Simulation summary

HSE06 hybrid DFT gives Sb on Al's site in amorphous LaAlO3 (mean over sites) (remark: this method missed its lab check; a learned potential made the glass) a vertical defect level above E$_{v}$, charge state +2 to +1 of 4.63 eV, a vertical charge transition level below the CBM, charge +2 to +1 of 0.62 eV, a vertical defect level above E$_{v}$, charge state +1 to +2 of 0.81 eV, a vertical charge transition level below the CBM, charge +1 to +2 of 4.46 eV, a vertical defect level above E$_{v}$, charge state +1 to 0 of 3.73 eV and a vertical charge transition level below the CBM, charge +1 to 0 of 1.53 eV.

HSE06 hybrid DFT predicts that Al at an interstitial site (Al$_\text{i}$) in a-La$_{2}$Si$_{2}$O$_{7}$ (mean over sites) (remark: this method missed its lab check; a learned potential made the glass; only 2 of 6 sites gave a value) has a vertical defect level above E$_{v}$, charge state +2 to +1 of 5.12 eV and a vertical charge transition level below the CBM, charge +2 to +1 of 0.91 eV.